Computed values

Sc-Co-Ag-Ga compound Sc2CoAgGa4 (Amm2, no. 38); DFT (r2SCAN); computed bandgap energy 0.0 eV
Cu3V2O8 (copper vanadium oxide) (P21/c, no. 14); r2SCAN shifted to the HSE06 gap; optical absorption edge at 1 μm⁻¹ (direct transitions only) 3.27 eV; computed absorption onset relative to the band gap 0.01 eV; optical absorption edge at 10 μm⁻¹ (direct transitions only) 3.57 eV; α_dir(589 nm) 0.00 per μm; theoretical maximum power conversion efficiency of a 0.5 μm thick solar cell from direct absorption 2.4 %